Within r²SCAN+rVV10 shifted to the HSE06 gap, AgHg2Br5 [Cm, No. 8] is found to have a theoretical onset–gap separation (E_onset − E_gap) of 0.56 eV, a photon energy hν at the 10 per micron onset of direct absorption of 3.17 eV, a coefficient of direct absorption for 589 nm light of 0.00 per μm and a theoretical maximum power conversion efficiency of a 0.5 μm thick solar cell from direct absorption of 9.4 %.
NiBrCl2 [P-1, No. 2] was studied in r²SCAN+U+rVV10 shifted to the HSE06 gap, where its theoretical onset–gap separation (E_onset − E_gap) equals 0.01 eV, its photon energy hν at the 10 per micron onset of direct absorption equals 3.85 eV, its coefficient of direct absorption for 589 nm light equals 0.00 per μm and its theoretical maximum power conversion efficiency of a 0.5 μm thick solar cell from direct absorption equals 13.6 %.
Within r²SCAN+rVV10 shifted to the HSE06 gap, SrSn2Te3 [Pmc21] is found to have a theoretical onset–gap separation (E_onset − E_gap) of 0.35 eV, a photon energy hν at the 10 per micron onset of direct absorption of 1.54 eV, a coefficient of direct absorption for 589 nm light of 27 per μm and a theoretical maximum power conversion efficiency of a 0.5 μm thick solar cell from direct absorption of 23.2 %.
Within r²SCAN+rVV10 shifted to the HSE06 gap, RbPaAs2 [R-3m] is found to have a theoretical onset–gap separation (E_onset − E_gap) of 0.08 eV, a photon energy hν at the 10 per micron onset of direct absorption of 2.14 eV, a coefficient of direct absorption for 589 nm light of 3.3 per μm and a theoretical maximum power conversion efficiency of a 0.5 μm thick solar cell from direct absorption of 21.3 %.
SrLaAgS3 [C2/m] was studied in r²SCAN+rVV10 shifted to the HSE06 gap, where its theoretical onset–gap separation (E_onset − E_gap) equals 0.53 eV, its photon energy hν at the 10 per micron onset of direct absorption equals 3.40 eV, its coefficient of direct absorption for 589 nm light equals 0.13 per μm and its theoretical maximum power conversion efficiency of a 0.5 μm thick solar cell from direct absorption equals 12.5 %.
Na3AlP2 [Ibam] was studied in r²SCAN shifted to the HSE06 gap, where its theoretical onset–gap separation (E_onset − E_gap) equals 0.25 eV, its photon energy hν at the 10 per micron onset of direct absorption equals 2.83 eV, its coefficient of direct absorption for 589 nm light equals 0.00 per μm and its theoretical maximum power conversion efficiency of a 0.5 μm thick solar cell from direct absorption equals 12.7 %.
Mn2VO3(PO4) [Cm, No. 8] was studied in r²SCAN+U shifted to the HSE06 gap, where its theoretical onset–gap separation (E_onset − E_gap) equals 0.01 eV, its photon energy hν at the 10 per micron onset of direct absorption equals 2.76 eV, its coefficient of direct absorption for 589 nm light equals 0.00 per μm and its theoretical maximum power conversion efficiency of a 0.5 μm thick solar cell from direct absorption equals 10.5 %.
YSiTe3 [P-31m, No. 162] was studied in r²SCAN+rVV10 shifted to the HSE06 gap, where its theoretical onset–gap separation (E_onset − E_gap) equals 0.40 eV, its photon energy hν at the 10 per micron onset of direct absorption equals 2.45 eV, its coefficient of direct absorption for 589 nm light equals 4.1 per μm and its theoretical maximum power conversion efficiency of a 0.5 μm thick solar cell from direct absorption equals 19.4 %.
NaBa2AcSe4 [P2/m, No. 10] was studied in r²SCAN+rVV10 shifted to the HSE06 gap, where its theoretical onset–gap separation (E_onset − E_gap) equals 0.62 eV, its photon energy hν at the 10 per micron onset of direct absorption equals 3.26 eV, its coefficient of direct absorption for 589 nm light equals 0.00 per μm and its theoretical maximum power conversion efficiency of a 0.5 μm thick solar cell from direct absorption equals 7.0 %.
Within r²SCAN shifted to the HSE06 gap + spin-orbit coupling, BaPb2S3 [Immm, No. 71] is found to have a theoretical onset–gap separation (E_onset − E_gap) of 0.06 eV, a photon energy hν at the 10 per micron onset of direct absorption of 1.96 eV, a coefficient of direct absorption for 589 nm light of 16 per μm and a theoretical maximum power conversion efficiency of a 0.5 μm thick solar cell from direct absorption of 29.6 %.
BaTa2Se6 [P-31m, No. 162] was studied in r²SCAN+rVV10 shifted to the HSE06 gap, where its theoretical onset–gap separation (E_onset − E_gap) equals 0.02 eV, its photon energy hν at the 10 per micron onset of direct absorption equals 1.83 eV, its coefficient of direct absorption for 589 nm light equals 32 per μm and its theoretical maximum power conversion efficiency of a 0.5 μm thick solar cell from direct absorption equals 28.1 %.
Sc3IrO7 [C2221] was studied in r²SCAN shifted to the HSE06 gap, where its theoretical onset–gap separation (E_onset − E_gap) equals 0.11 eV, its photon energy hν at the 10 per micron onset of direct absorption equals 2.02 eV, its coefficient of direct absorption for 589 nm light equals 15 per μm and its theoretical maximum power conversion efficiency of a 0.5 μm thick solar cell from direct absorption equals 27.7 %.